Compound	Space group	Functional	Unit cell volume (Z = 1) [Å³]
TiNbCN	P4/mmm	MS2	42.03